DFT results

Crystal  Space group  System  Theory  Remark  Result
Sc6Zr2C7 (scandium zirconium carbide)  Fm-3m  -  DFT-HSE06  -  calculated band gap 0.00 eV
C15H10ClNO2  P-1  -  r2SCAN+rVV10  -  C44 6.5 GPa; C55 2.1 GPa; C66 3.9 GPa; C14 -0.2 GPa; C15 2.1 GPa; C16 -1.2 GPa
Tl3VCl6 (thallium vanadium chloride)  P21/c  -  r2SCAN+U+rVV10  -  magnitude of the spin contribution to the vanadium magnetic moment in the presence of SOC 1.76 μ_B; total ms (with SOC) 2.00 μB per formula unit
SnTeSe4  C2/m  p-type carriers  HSE06 + SOC  -  S at carrier concentration 1e+18 cm⁻³ and T = 900 K -44 μV/K; S at carrier concentration 1e+19 cm⁻³ and T = 900 K 215 μV/K; S at carrier concentration 1e+20 cm⁻³ and T = 900 K 284 μV/K; S at carrier concentration 1e+21 cm⁻³ and T = 900 K 122 μV/K
Au6In2Sb  P-3m1  121Sb Mössbauer spectrum  DFT-r2SCAN  -  δIS (Sb, rel. to InSb) -2.58 mm/s
BaInSiF  P4/nmm  -  DFT-r2SCAN  -  lowest zone-center optical phonon frequency (negative if imaginary) 56.74 cm⁻¹
KNaCe2Br8 (potassium sodium cerium bromide)  P2/m  -  r2SCAN+U  -  principal component of the electric field gradient at the potassium site 1.08 ×10²¹ V/m²; asymmetry parameter of the electric field gradient at K 0.57; size of the K NMR quadrupolar coupling CQ 1.58 MHz; highest K NQR frequency 0.831 MHz; principal component of the electric field gradient at the sodium site 0.75 ×10²¹ V/m²; asymmetry parameter of the electric field gradient at Na 0.26
ZnNiPdF6 (zinc nickel palladium fluoride)  P-31c  -  r2SCAN+U  -  ab-plane hole mass 3.5 m_e; mh* along c 2.5 m_e
InGaZnO4  P2/m  W on In's site next to a vacancy of Zn, an ordered alloy  DFT-HSE06  the host may rearrange around v_Zn(0)  binding energy Eb (neutral pair from neutral constituents, energy released on pairing) 4.92 eV
Ca2NiP2 (calcium nickel phosphide)  C2/m  -  DFT-r2SCAN  -  C46 -4.7 GPa
zinc-blende InP  -  copper-for-indium substitution  DD-RSH-CAM  further charges may be stable  zero-phonon line for hole capture in charge state -2 1.23 eV; structural relaxation energy after a defect of charge -2 captures a hole 0.19 eV; ⟨ħω⟩ (h⁺ capture, initial q = -2) 25 meV; lower-bound Huang-Rhys factor for capture of a hole by the defect with charge -2 7.4; classical barrier height Eb for nonradiative h⁺ capture at q = -2 1.45 eV; vertical emission energy for radiative hole capture by the -2 state 1.04 eV
Na8PbO6  R-3  -  DFT-r2SCAN  -  mean net atomic charge of Na from Bader analysis 0.83 e; mean net atomic charge of Pb from Bader analysis 1.92 e; mean net atomic charge of O from Bader analysis -1.43 e